DFT results

We ran PET-OMAD-S (machine-learned potential) on Au2PdIn3Sn6 (space group Cm) and found that its volume of the conventional unit cell is 594.1 Å³, its number of atoms in the cell is 24 and its volume per atom is 24.75 Å³. We ran r2SCAN meta-GGA on rock-salt caesium bromide and found that its conventional cell volume (Z = 4) is 391.9 Å³. When La$_3$Cr$_2$CmV$_2$O$_{12}$ (space group Pmm2, orthorhombic) is calculated with r2SCAN+U, the unit-cell volume (20 atoms) is 236.2 Å³ and the volume per atom is 11.81 Å³. When Zr$_2$HfC$_3$ (space group P$\bar{3}$m1, trigonal) is calculated with r2SCAN meta-GGA, the unit-cell volume (Z = 1) is 77.28 Å³ and the volume per atom is 12.88 Å³. We ran SevenNet-l3i5 (machine-learned potential) on TaTiO$_4$ (space group P2$_1$/c, monoclinic) and found that its unit cell volume is 138.9 Å³, its number of formula units Z is 2 and its volume per atom is 11.57 Å³. We ran GGA-PBE on Cr$_5$LaMg (space group Pnma, orthorhombic) and found that its cell volume is 489.4 Å³ and its number of formula units Z is 4. We ran HSE06 hybrid DFT on pyrochlore yttrium iridate and found that its unit-cell volume is 1036 Å³, its number of formula units Z is 8 and its volume per atom is 11.77 Å³. When Ta$_3$InS$_6$ (space group R32, rhombohedral) is calculated with r2SCAN+rVV10, the volume of the unit cell (hexagonal axes) is 624.0 Å³ and the number of atoms in the cell is 30. We ran r2SCAN+D4 on Y$_2$LuO$_3$Cl$_3$ (space group P4/nmm, tetragonal) and found that its cell volume is 296.3 Å³ and its number of formula units Z is 2. We ran r2SCAN meta-GGA on 27R-carborundum and found that its unit cell volume (hexagonal axes, 54 atoms) is 557.8 Å³. We ran optB88-vdW on PdTa$_2$ (space group I4/mcm, tetragonal) and found that its conventional cell volume is 210.1 Å³ and its number of atoms in the cell is 12. We ran AM05 on L12 Pt$_3$Lu and found that its unit cell volume is 64.96 Å³ and its number of atoms in the cell is 4.